## AlTiTaO6 (P4_2nm, no. 102), temperature: 300
Boltzmann equation in r2SCAN+U results
average lattice thermal conductivity at 300 K from the Boltzmann transport equation with r2SCAN+U: 3.65 W/m-K
smallest principal value of the lattice thermal conductivity tensor at 300 K from the Boltzmann transport equation with r²SCAN+U: 3.63 W/m-K
lattice thermal conductivity anisotropy κ_max/κ_min at 300 K (r2SCAN+U, BTE): 1.01
average frequency-normalised phonon broadening at 300 K from r2SCAN+U Boltzmann transport calculations: 4.65 %
coherence fraction κ_C/κ_L at 300 K (r2SCAN+U, BTE): 21.28 %